Calculated properties

DFT (r2SCAN) gives copper containing dissolved hafnium at 600 kelvin a Gibbs energy of GB segregation of -0.857 eV, a minimum segregation energy of -1.05 eV and a misfit volume ΔV of 10.8 Å^3.